First-principles data

crystal	symmetry	case	theory	Seebeck coefficient at 300 K and a carrier concentration of 1e+18 cm⁻³ [μV K⁻¹]	Seebeck coefficient at 300 K and a carrier concentration of 1e+19 cm⁻³ [μV K⁻¹]	Seebeck coefficient at 300 K and a carrier concentration of 1e+20 cm⁻³ [μV K⁻¹]	Seebeck coefficient at 300 K and a carrier concentration of 1e+21 cm⁻³ [μV K⁻¹]
MgCsI₃	P6₃/mmc	holes	r2SCAN+SOC	577	382	206	86